Calculated properties

We ran r2SCAN on Y2Fe7B3 (P6/mmm) and found that its volume of the unit cell is 301.2 Å³ and its number of formula units Z is 2.
We ran PBEsol on Ag2ZnF5 (Cmcm) and found that its volume of the unit cell (Z = 4) is 493.5 Å³.
When RbLiZrF6 (P312) is calculated with PET-MAD-S 1.6 (machine-learned potential), the volume of the unit cell (9 atoms) is 153.9 Å³.
We ran PBEsol on YCuP (P-6m2) and found that its volume of the unit cell (3 atoms) is 51.11 Å³.
When CaPdO3 (P6322) is calculated with SevenNet-l3i5 (machine-learned potential), the volume of the unit cell is 141.7 Å³ and the number of atoms in the cell is 10.
When GeSnSTe (P4/mmm) is calculated with r2SCAN, the volume of the unit cell (4 atoms) is 105.3 Å³ and the volume per atom is 26.33 Å³.
We ran r2SCAN+rVV10 on SrAl2Se4 (Cccm) and found that its volume of the unit cell (Z = 4) is 742.8 Å³.
We ran r2SCAN+rVV10 on ScIrS3 (C2/m) and found that its volume of the unit cell is 1147 Å³ and its number of formula units Z is 12.